We ran r2SCAN+rVV10 on La4PdTe3 (space group Cmmm) and found that its average partial charge on lanthanum by Bader partitioning is 1.51 e, its average partial charge on palladium by Bader partitioning is -1.82 e and its average partial charge on tellurium by Bader partitioning is -1.41 e.
When Cd-site In in ordered Cd₀.₇₅Zn₀.₂₅S (space group P4̄3m, cubic) is calculated with DD-RSH-CAM, the donor level (+1/0) above Ev is 2.90 eV and the donor level (+1/0) below Ec is 0.03 eV.
We ran r2SCAN on Pt₉CoV₂ (space group P4/mmm, tetragonal) and found that its atomization energy per atom with SOC is 5.40 eV/atom.
We ran r2SCAN on Al₂BeSe₄ (space group I4̄, tetragonal) and found that its effective mass of electrons is 0.40 m_e.
We ran HSE06 + spin-orbit coupling on ordered Cd₀.₇₅Zn₀.₂₅O (space group Pmn2₁, orthorhombic) and found that its undoped conductivity σ along lattice vector a divided by scattering time τ at 900 K is 0.0028 ×10¹⁸ per Ω m s, its intrinsic σ/τ along b at 900 K is 0.0029 ×10¹⁸ per Ω m s and its c-axis electrical conductivity per relaxation time σ/τ of the undoped material at 900 K is 0.0027 ×10¹⁸ per Ω m s.
When PdIr₃Ce₂Si₄ (space group P4̄m2, tetragonal) (under an applied pressure of 5 GPa) is calculated with PET-OMat-S (machine-learned potential), the volume per atom is 17 Å3/atom.
When BaLaPd10 (space group Pmmm) is calculated with r2SCAN, the volume per atom is 19 Å3/atom.
We ran SOGGA11 on InCa₃O (space group Pm3̄m, cubic) and found that its volume per atom is 25 Å3/atom.
When Al₉Zn₄Y₁₁ (space group Cmmm, orthorhombic) is calculated with r2SCAN, the yttrium 4d occupation number per atom is 2.3, the occupied Y 4d band center relative to the Fermi level is -1.93 eV, the zinc 3d occupation number per atom is 9.9, the occupied Zn 3d band center relative to the Fermi level is -7.56 eV, the aluminum 3p occupation number per atom is 2.4 and the occupied Al 3p band center relative to the Fermi level is -2.18 eV.
We ran r2SCAN on SrHfN2 (space group P4/nmm) (at 600 K) and found that its phonon thermal conductivity along the a axis is 3.4 W/m·K, its lattice thermal conductivity κl in the b direction is 3.4 W/m·K and its lattice thermal conductivity along the c axis is 2.8 W/m·K.
We ran r2SCAN on half-Heusler CoZrAs (temperature: 600 K) and found that its median phonon mean free path for heat conduction is 18 nm, its median heat-carrier speed is 3.1 km s⁻¹ and its τ_median of heat-conducting phonons is 5.6 ps.
When Hf2MnPt (space group P4/mmm) is calculated with r2SCAN, the Hf 5d partial density of states at the Fermi level per eV per Hf atom is 0.42, the Mn 3d partial density of states at the Fermi level per eV per Mn atom is 0.29 and the Pt 5d partial density of states at the Fermi level per eV per Pt atom is 0.28.
When MgNa₂H₄ (space group I4₁/acd, tetragonal) is calculated with r2SCAN, the effective mass of electrons is 0.62 m_e.
When NbIrZn (space group Cmcm) is calculated with r2SCAN, the electric field gradient Vzz at Nb is 4.49 ×10²¹ V/m², the asymmetry parameter of the electric field gradient at Nb is 0.40, the modulus of the niobium nuclear quadrupole coupling e²Qq/h is 34.8 MHz, the highest nuclear quadrupole resonance frequency of niobium is 5.72 MHz, the electric field gradient Vzz at Zn is 8.66 ×10²¹ V/m² and the asymmetry parameter of the electric field gradient at Zn is 0.04.
We ran r2SCAN on Mg2In3Sn (space group Fmmm) and found that its spectral reflectance R(λ) at 450 nm is 78 %, its spectral reflectance R(λ) at 550 nm is 86 %, its spectral reflectance R(λ) at 633 nm is 87 % and its spectral reflectance R(λ) at 650 nm is 87 %.
When RuAgRbBr₆ (space group C2, monoclinic) is calculated with r2SCAN+rVV10 shifted to the HSE06 gap, the RI at 589 nm (along b) is 1.96, the index of refraction for a-polarized light (589 nm) is 2.01 and the real part of the refractive index for E ∥ c at 589 nm is 2.13.
We ran r2SCAN+rVV10 on ScCuTe₂ (space group P4̄2₁m, tetragonal) and found that its distance between the nearest copper and tellurium atoms is 2.69 Å and its distance between the nearest scandium and tellurium atoms is 2.81 Å.
We ran r2SCAN on Ga2O3 (space group R-3) and found that its in-plane (ab) hole effective mass is 2.5 m_e and its c-axis hole mass mh,c is 3.2 m_e.
We ran r2SCAN on Sn₅GaMg₆ (space group P2/m, monoclinic) and found that its bulk modulus B0 is 51 GPa.
We ran r2SCAN on PtPd₃Se₄ (space group P4₂/m, tetragonal) and found that its bulk modulus B0 is 105 GPa.
We ran TPSS on IrLaCa (space group P3m1, trigonal) and found that its density of states within about 0.2 eV of the Fermi energy is 0.454 states/eV per atom and its average Fermi velocity is 3.057 10⁵ m/s.
When V₂SrNa₂O₇ (space group R32, rhombohedral) is calculated with r2SCAN, the calculated Eg^dir is 4.00 eV.
When Ba₃BN₃ (space group P2₁2₁2₁, orthorhombic) is calculated with r2SCAN, the volume per atom is 21 Å3/atom.
When ordered Hf₀.₅Ti₀.₅O₂ (space group P2/c, monoclinic) is calculated with HSE06, the calculated Eg is 4.8 eV. In the lab, Hf0.5Ti0.5O2 (orthorhombic, Pbcn) shows an optical gap of 3.42 eV (film, annealed, indirect allowed transition, XPS Hf:Ti 0.38:0.62, optical absorption).